1. C₇H₈N₂ (I-4): r2SCAN+rVV10 E_hull 145 meV atom⁻¹, atomisation energy per atom 4.90 eV per atom, crystal density 1.32 g/cc
2. RbLaMgBr₆ (P-31c): r2SCAN+rVV10 E_hull 73 meV atom⁻¹, atomisation energy per atom 3.74 eV per atom, crystal density 3.65 g/cc
3. C₁₆H₃₆I₈N₄O₄Pb₃ (P-1): r2SCAN+rVV10 E_hull 136 meV atom⁻¹, atomisation energy per atom 3.98 eV per atom, crystal density 3.34 g/cc, DFT+SOC formation energy -0.325 eV per atom
4. Na₄AlSbO₆ (C2): DFT (r2SCAN) E_hull 20 meV atom⁻¹, atomisation energy per atom 4.43 eV per atom, crystal density 4.26 g/cc, DFT+SOC formation energy -2.135 eV per atom
5. Rb₃LaDy₂Te₆ (C2/m): r2SCAN+rVV10 (remark: 4f levels left out) E_hull 4 meV atom⁻¹, crystal density 5.43 g/cc
6. CsRuIO₆ (P312): DFT (r2SCAN) E_hull 35 meV atom⁻¹, atomisation energy per atom 3.74 eV per atom, crystal density 4.73 g/cc, DFT+SOC formation energy -0.925 eV per atom
7. Nd2CoPtO6 (P21/c): r2SCAN+U (remark: 4f levels left out) E_hull 0.0 meV atom⁻¹, crystal density 8.62 g/cc, net magnetisation without the 4f contribution 0.00 μB per formula unit, DFT+SOC formation energy -2.432 eV per atom
8. Ag₂ZnF₈ (P4/mcc): DFT (r2SCAN) E_hull 28 meV atom⁻¹, atomisation energy per atom 2.83 eV per atom, crystal density 4.89 g/cc
9. Lu₆IrBr₁₀ (P-1): r2SCAN+rVV10 E_hull 25 meV atom⁻¹, atomisation energy per atom 4.68 eV per atom, crystal density 6.79 g/cc, DFT+SOC formation energy -1.738 eV per atom
10. FrRb5Zn2O5 (Cm): DFT (r2SCAN) E_hull 0.0 meV atom⁻¹, crystal density 4.84 g/cc, DFT+SOC formation energy -1.363 eV per atom
11. Li₄Nb₃V₃Sb₂O₁₆ (Cm): r2SCAN+U E_hull 134 meV atom⁻¹, crystal density 4.78 g/cc, DFT+SOC formation energy -2.397 eV per atom
12. CaC₂ (Immm): DFT (r2SCAN) E_hull 97 meV atom⁻¹, atomisation energy per atom 5.91 eV per atom, crystal density 2.17 g/cc [measured: CaC2 (tetragonal, I4/mmm): density 2.22 g/cm³ (298 K)]
13. C₂₀H₂₃N₃O₇ (P1): r2SCAN+rVV10 E_hull 160 meV atom⁻¹, atomisation energy per atom 4.92 eV per atom, crystal density 1.50 g/cc
14. CsKInCl3 (C2/m): r2SCAN+rVV10 E_hull 117 meV atom⁻¹, atomisation energy per atom 3.18 eV per atom, crystal density 3.16 g/cc
15. Sr₂BiRuO₆ (P2₁/c): DFT (r2SCAN) E_hull 23 meV atom⁻¹, atomisation energy per atom 4.96 eV per atom, crystal density 6.77 g/cc, DFT+SOC formation energy -1.990 eV per atom
16. NaSbO₂F₂ (P2₁/c): DFT (r2SCAN) E_hull 0.0 meV atom⁻¹, atomisation energy per atom 4.11 eV per atom, crystal density 4.71 g/cc, DFT+SOC formation energy -2.258 eV per atom
17. RbTiF₄ (P4/mbm): r2SCAN+U E_hull 15 meV atom⁻¹, crystal density 3.60 g/cc
18. Ba2SrTi2O7 (I4/mmm): DFT (r2SCAN) E_hull 10 meV atom⁻¹, atomisation energy per atom 6.27 eV per atom, crystal density 5.69 g/cc
19. Sm₃MnGaS₇ (P6₃): DFT (r2SCAN) (remark: 4f levels left out) E_hull 0.0 meV atom⁻¹, crystal density 5.12 g/cc, net magnetisation without the 4f contribution 0.00 μB per formula unit
20. Na₂AgPS₄ (Pmn2₁): DFT (r2SCAN) E_hull 36 meV atom⁻¹, atomisation energy per atom 3.28 eV per atom, crystal density 2.93 g/cc
21. K2CaHgF6 (P21/c): DFT (r2SCAN) E_hull 18 meV atom⁻¹, atomisation energy per atom 3.89 eV per atom, crystal density 4.26 g/cc, DFT+SOC formation energy -2.935 eV per atom
22. Cs₂VBr₄Cl₂ (Fmmm): r2SCAN+U+rVV10 E_hull 11 meV atom⁻¹, crystal density 4.12 g/cc
23. C₁₇H₁₆BrNO (P2₁): r2SCAN+rVV10 E_hull 202 meV atom⁻¹, atomisation energy per atom 5.01 eV per atom, crystal density 1.60 g/cc
24. KNaV₄O₉·2H₂O (C2/c): r2SCAN+U E_hull 13 meV atom⁻¹, crystal density 2.77 g/cc
25. Tl₃LaTb₂Te₆ (C2/m): r2SCAN+rVV10 (remark: 4f levels left out) E_hull 3 meV atom⁻¹, crystal density 7.21 g/cc, DFT+SOC formation energy -1.229 eV per atom
26. Na₂Mg(SeO₄)₂·2H₂O (P-1): DFT (r2SCAN) E_hull 0.0 meV atom⁻¹, atomisation energy per atom 3.86 eV per atom, crystal density 3.17 g/cc
27. HgIn4P4S (R3m): r2SCAN+rVV10 E_hull 26 meV atom⁻¹, atomisation energy per atom 3.20 eV per atom, crystal density 5.31 g/cc, DFT+SOC formation energy -0.342 eV per atom
28. TlCe(CO₃)₂ (C2/c): r2SCAN+U E_hull 0.0 meV atom⁻¹, crystal density 5.25 g/cc
29. CoInUS3 (Cmcm): DFT (r2SCAN) E_hull 88 meV atom⁻¹, atomisation energy per atom 4.64 eV per atom, crystal density 5.95 g/cc, DFT+SOC formation energy -1.069 eV per atom
30. Sr₂YAlCr₂O₇ (Ima2): r2SCAN+U E_hull 50 meV atom⁻¹, crystal density 4.95 g/cc
31. apatite-type NaSr₃Y(PO₄)₃F (P-3): DFT (r2SCAN) E_hull 0.0 meV atom⁻¹, atomisation energy per atom 5.85 eV per atom, crystal density 4.03 g/cc
32. Mg₂TaN₃ (C2/m): DFT (r2SCAN) E_hull 0.0 meV atom⁻¹, atomisation energy per atom 5.61 eV per atom, crystal density 7.23 g/cc, DFT+SOC formation energy -1.321 eV per atom